Calculated properties

Crystal & Space group & Theory & Remark & Result \\
\hline
HgV2(P2O7)2 & P-1 & r2SCAN+U & - & magnetic moment 4.00 μB per formula unit \\
Tm$_6$C$_3$Te$_2$ & C2/m, monoclinic & r2SCAN+rVV10 & 4f moments left out; the magnetic order is undecided & magnetic moment 1.12 μB per formula unit \\
Zr$_5$HfSi$_4$ & P4/m, tetragonal & r2SCAN & - & net magnetic moment 0.00 μB per formula unit \\
AlGaCaSe$_4$ & Ama2, orthorhombic & r2SCAN+rVV10 & - & magnetic moment 0.00 μB per formula unit \\
BiSI & I4/m, tetragonal & r2SCAN & - & total spin moment 0.00 μB/formula unit \\
BeZnS$_2$ & I-42d, tetragonal & r2SCAN & - & net magnetic moment 0.00 μB/formula unit \\
MnTl$_2$F$_6$ & F-43m, cubic & HSE06 & - & net magnetic moment 0.00 μB per formula unit \\
V$_3$Cd$_2$Cu$_2$AgO$_{12}$ & I4$_1$/a, tetragonal & r2SCAN & the magnetic order is undecided & magnetic moment 0.00 μB per formula unit \\
Cu3GaTe4 & I-42m & r2SCAN+rVV10 & - & total spin moment 0.00 μB/formula unit \\
KNaH2 & I41/amd & rev-vdW-DF2 & - & total spin moment per formula unit 0.00 μB \\
Pt$_2$Cu$_3$O$_5$ & P4$_2$/m, tetragonal & r2SCAN+U & - & net moment 0.00 μB/formula unit \\
Ti$_3$Sr$_2$O$_8$ & C2/m, monoclinic & HSE06 & - & magnetic moment 0.00 μB/formula unit \\
Mo$_{15}$N$_{16}$ & Cm, monoclinic & r2SCAN & - & total spin moment 0.00 μB per formula unit \\
SrGe$_8$O$_2$ & P-3m1, trigonal & HSE06 & - & total spin moment 0.00 μB/formula unit \\
Mg$_{11}$GdSi$_{12}$O$_{36}$ & Pmm2, orthorhombic & r2SCAN & - & net moment per formula unit 0.00 μB \\
cubic perovskite ZnCsF$_3$ & - & r2SCAN & - & total magnetic moment 0.00 μB/formula unit \\